Computed values

Compound & Symmetry & Functional & Result \\
\hline
palladium selenite & No. 12 & an optimally tuned hybrid (PBE-based, with a spin-orbit correction) & theoretical lowest direct band gap minus fundamental band gap from the optimally tuned hybrid 0.00 eV \\
HgBeTe2 & No. 122 & an optimally tuned hybrid (PBE-based, with a spin-orbit correction) & theoretical lowest direct band gap minus fundamental band gap from the optimally tuned hybrid 0.00 eV \\
zinc-blende beryllium oxide & - & an optimally tuned hybrid (PBE-based) & theoretical lowest direct band gap minus fundamental band gap from the optimally tuned hybrid 0.85 eV; optimally tuned short-range exact-exchange fraction 36.6 %; Wannier spread Ω of the orbital used for tuning 0.81 Å² \\